* CaRbCO3F (P-6m2, hexagonal): r²SCAN minimum optical phonon frequency ω_min at the Γ point (imaginary modes negative) 66.40 cm⁻¹, mean electronic dielectric constant ε∞ 2.392, mean long-wavelength refractive index 1.546, refractive index difference ne − no -0.112
* SrSnO3 (Imma), +0.75% shear strain between [010] and [100]: PBEsol minimum optical phonon frequency ω_min at the Γ point (imaginary modes negative) 78.68 cm⁻¹, mean electronic dielectric constant ε∞ 4.470, mean long-wavelength refractive index 2.114
* AlSiCN (P3m1, trigonal): PBEsol minimum optical phonon frequency ω_min at the Γ point (imaginary modes negative) 242.2 cm⁻¹, mean electronic dielectric constant ε∞ 5.837, isotropically averaged linear thermal expansion coefficient (TEC) at 300 K 2.660 ×10⁻⁶ K⁻¹, α⊥c(300 K) 2.731 ×10⁻⁶ K⁻¹, CTE ∥ c at 300 K 2.519 ×10⁻⁶ K⁻¹, macroscopic Grüneisen parameter at 300 K 0.723
* Ag2Rh3Sb (P-3m1, trigonal), biaxially strained by -1.2% in the (0001) plane: r²SCAN minimum optical phonon frequency ω_min at the Γ point (imaginary modes negative) 82.38 cm⁻¹